When BaTb2O4 (space group Pnma) is calculated with r2SCAN, the unit cell volume is 441.6 Å³ and the number of formula units Z is 4.
We ran BLYP on AlN and found that its unit-cell volume (Z = 2) is 43.20 Å³.
We ran r2SCAN on cubic Li$_{3}$PS$_{4}$ (space group P$\bar{4}$3m) and found that its unit cell volume (8 atoms) is 214.2 Å³.
When monoclinic Ga$_{4}$N$_{3}$P (space group Cm) is calculated with LDA, the unit cell volume is 214.2 Å³ and the number of formula units Z is 2.
We ran PET-OMat-S (machine-learned potential) on cubic KNa$_{2}$Sb (space group Fm$\bar{3}$m) and found that its cell volume V (Z = 4) is 476.4 Å³.
We ran r2SCAN on monoclinic Ca$_{3}$Ag$_{4}$Au$_{3}$ (space group P2$_{1}$/m) and found that its conventional cell volume (Z = 4) is 877.2 Å³.
We ran SevenNet-l3i5 (machine-learned potential) on hexagonal CrP (space group P6$_{3}$/mmc) (remark: doubtful: it relaxed to a cell whose proportions differ from the given one's by over 8%) and found that its volume of the unit cell (4 atoms) is 46.93 Å³.
When Na3Li(SO4)2·6H2O (space group R3c) is calculated with revPBE+D3, the unit-cell volume (hexagonal axes) is 1864 Å³, the number of formula units Z is 6 and the volume per atom is 9.710 Å³.
We ran HSE06 on tetragonal Li$_{2}$AlBSe$_{4}$ (space group I$\bar{4}$) and found that its unit cell volume is 327.4 Å³, its number of atoms in the cell is 16 and its volume per atom is 20.46 Å³.
We ran PET-OMAD-S (machine-learned potential) on hexagonal-diamond Ge (space group P6$_{3}$/mmc) and found that its volume of the conventional unit cell (4 atoms) is 91.07 Å³ and its volume per atom is 22.77 Å³.
We ran PBEsol on monoclinic SnSi$_{2}$Ge$_{2}$ (space group Cm) and found that its cell volume V (20 atoms) is 472.9 Å³ and its volume per atom is 23.65 Å³.
We ran revPBE+D3 on B2 TiCo (space group Pm-3m) and found that its unit cell volume (Z = 1) is 25.12 Å³.
We ran r2SCANh on rhombohedral BaNiCl$_{6}$ (space group R$\bar{3}$m) and found that its unit cell volume (hexagonal axes, 24 atoms) is 585.5 Å³ and its volume per atom is 24.40 Å³.
When hexagonal SmCu2Al (space group P63/mmc, no. 194) is calculated with r2SCAN, the unit-cell volume is 144.6 Å³ and the number of atoms in the cell is 8.
When cubic ZrO$_{2}$ (space group Fm$\bar{3}$m) is calculated with r2SCAN+D4, the cell volume V is 131.0 Å³ and the number of formula units Z is 4.
We ran r2SCAN+rVV10 on MnTa2S6 (space group C2/m) and found that its cell volume V is 351.2 Å³ and its number of atoms in the cell is 18.